* Ti-Co-Pt compound TiCo₆Pt₅ [Cmmm, #65]: EAM (force field) cell volume (Z = 2) 312.7 Å³, volume per atom 13.03 Å³
* zirconium copper germanide (ZrCuGe₂) [P4/nmm, #129]: BLYP unit cell volume 143.0 Å³, number of formula units Z 2
* Ta7Pt [I4/mmm]: PBEsol unit cell volume 275.0 Å³, number of formula units Z 2, volume per atom 17.19 Å³
* K2NbBr6 [P21/c]: r2SCAN+rVV10 volume of the unit cell (Z = 2) 563.2 Å³, volume per atom 31.29 Å³
* sodium hafnium rhenium oxide (Na₂HfReO₆) [I4/m, #87]: r²SCAN volume of the conventional unit cell 238.8 Å³, number of atoms in the cell 20, volume per atom 11.94 Å³
* Cd₄SSe₃ [P-4m2, #115]: PET-MAD-S 1.6 (machine-learned potential) volume of the unit cell 223.4 Å³, number of formula units Z 1
* neodymium manganese iridium silicide (NdMnIrSi₂) [I-4m2, #119]: r²SCAN cell volume V 170.8 Å³, number of atoms in the cell 10
* HfRuN2 [P4/mmm]: PET-OMat-S (machine-learned potential) conventional cell volume 43.29 Å³, number of atoms in the cell 4
* magnesium tantalum nitride (Mg₂TaN₃) [Cmc2₁, #36]: r²SCAN volume of the unit cell 316.3 Å³, number of atoms in the cell 24, volume per atom 13.18 Å³
* vanadium germanide (V₇Ge) [Pm-3, #200]: r²SCAN volume of the unit cell (8 atoms) 106.5 Å³
* yttrium scandium nitride (YScN₂) [P3m1, #156]: PBE unit cell volume 157.2 Å³, number of atoms in the cell 12
* ordered ZnS₀.₅Se₀.₅ [P-4m2, #115]: PBE conventional cell volume (4 atoms) 87.16 Å³, volume per atom 21.79 Å³
* lanthanum hafnium arsenide (La₄HfAs₅) [I4, #79]: r2SCAN+rVV10 conventional cell volume 542.2 Å³, number of formula units Z 2
* Cu-Pd compound Cu₅Pd [R32, #155]: EAM (force field) cell volume V (hexagonal axes) 225.1 Å³, number of formula units Z 3
* zinc-blende TaC: mBEEF conventional cell volume 109.9 Å³, number of formula units Z 4
* CsCl-type RuSi: PBEsol volume of the conventional unit cell (Z = 1) 24.61 Å³
* VCrMnGe [F-43m]: r²SCAN (remark: doubtful) volume of the unit cell 198.0 Å³, number of atoms in the cell 16, volume per atom 12.38 Å³
* CaC₂-III: LDA cell volume V (Z = 4) 181.8 Å³, volume per atom 15.15 Å³
* W2Ni3P [P63/mmc]: r²SCAN unit cell volume (Z = 2) 141.8 Å³, volume per atom 11.82 Å³
* lutetium titanium indium carbide (LuTi₂InC) [P4/mmm, #123]: PET-OMat-S (machine-learned potential) unit-cell volume (Z = 1) 86.98 Å³
* Ni-Cu-Zn-Al compound NiCuZnAl [P4mm, #99]: SCAN unit cell volume (Z = 1) 47.79 Å³
* Ba-Pb compound BaPb₂ [P6₃/mmc, #194]: r²SCAN cell volume 233.4 Å³, number of atoms in the cell 6
* TaWCu6 [P-6m2]: PBEsol volume of the unit cell 102.5 Å³, number of atoms in the cell 8, volume per atom 12.81 Å³
* strontium titanium tin oxide (Sr₂TiSnO₆) [P4/mmm, #123]: revPBE+U unit-cell volume 134.6 Å³, number of atoms in the cell 10